We ran r2SCAN+U on FePO<sub>4</sub> [P1] and found that its decomposition energy (negative if stable) is 38 meV per atom. We ran PBE on MnRu<sub>4</sub>Si<sub>3</sub> [P4/mmm] and found that its decomposition energy (negative if stable) is 12 meV per atom. We ran r2SCAN+U on Ba2FeO4 [Cmce] and found that its decomposition energy (negative if stable) is -39 meV per atom. We ran r2SCAN+rVV10 on Ba<sub>2</sub>NI [P-3m1] and found that its decomposition energy (negative if stable) is -29 meV per atom.